First-principles data

When C$_{2}$H$_{2}$Cu$_{3}$I$_{2}$N$_{3}$ (#13) is calculated with r2SCAN+rVV10, the unit cell volume (48 atoms) is 785.8 Å³.

We ran PBEsol on orthorhombic digallium triselenide (#44) and found that its unit cell volume (10 atoms) is 244.1 Å³.

When cubic BZO is calculated with SevenNet-0 (machine-learned potential), the volume of the unit cell is 77.02 Å³, the number of atoms in the cell is 5 and the volume per atom is 15.40 Å³.

When TaNbN2 (P-6) is calculated with r2SCAN, the volume of the unit cell is 136.7 Å³ and the number of formula units Z is 3.